Simulation summary

With HSE06 hybrid DFT, we obtain for a substitutional niobium impurity at the aluminum site (Nb_Al) in a-La–Al–O (20 at.% La, 20 at.% Al and 60 at.% O) (site-averaged) (remark: this method failed its lab check; a learned potential made the glass) an Anderson effective correlation energy U for the +1 charge state of 0.64 eV and an Anderson effective correlation energy U for the 0 charge state of 0.61 eV. Calculations on Li₂CeSnCl₈ (space group P1̄) with r2SCAN+rVV10 yield an energy above the convex hull of 128 meV/atom, an energy of cohesion of 3.71 eV per atom, a density of 2.90 g/cc and a formation energy with SOC of -1.915 eV per atom. Calculations on Li₂YbTa₂O₇ (space group I4/mmm) with r2SCAN meta-GGA yield an energy above the convex hull of 39 meV/atom, an energy of cohesion of 6.42 eV per atom, a density of 7.83 g/cc and a formation energy with SOC of -3.001 eV per atom. Calculations on YSc₂GaN₄ (space group P1) (ordered Cm structure with 46% unlike-atom pairs) with HSE06 hybrid DFT yield an energy relative to the Cm ordering with 54% unlike pairs of 21.09 meV/atom. Calculations on Tl₂PdCl₃Br (space group Amm2) with r2SCAN meta-GGA yield a lowest ω_opt(Γ) (< 0 if imaginary) of 32.46 cm⁻¹, an ε∞ (isotropic average) of 3.803 and a directionally averaged long-wavelength refractive index of 1.950. Calculations on La₃Ir₂Zn₄ (space group C2/m) with r2SCAN meta-GGA yield a maximum ρλ over the transport axes of 21.3 ×10⁻¹⁶ Ω m². Calculations on MgMn₅Ti(PO₄)₆ (space group P1) with r2SCAN+U yield a volume per atom of 12 Å³ per atom. Calculations on V4Mo3Al (space group P4/mmm) with r2SCAN meta-GGA yield an imaginary part of the interband dielectric function at 0.5 eV of 79, an imaginary part of the interband dielectric function at 0.75 eV of 60, an imaginary part of the interband dielectric function at 1 eV of 64, an imaginary part of the interband dielectric function at 1.25 eV of 57, an imaginary part of the interband dielectric function at 1.5 eV of 47 and an imaginary part of the interband dielectric function at 2 eV of 27.